## B1 potassium fluoride, -1.5% biaxial strain parallel to (001)
PET-OMat-S (machine-learned potential) results
ΔE vs. the undeformed cell: 1.995 meV/atom
⟨σ∥⟩ (tension positive): -1.121 GPa

## tetragonal Al8CdAg (P4mm)
r2SCAN results
formation enthalpy: 0.0 eV per atom

## orthorhombic FeGdC2 (Amm2)
PBEsol+DMFT at 600 K with a fixed double counting, paramagnetic results
DMFT gap in the paramagnetic phase: 0.0 eV
DMFT mass enhancement 1/Z: 1.6
DMFT Sommerfeld coefficient per mole of formula units: 13.1 mJ/(mol K²)
instantaneous local moment (DFT+DMFT): 1.87 μB
long-time local moment from DMFT: 0.6 μB

## strontiofluorite (strontium fluoride)
RPBE results
electron effective mass: 0.52 m0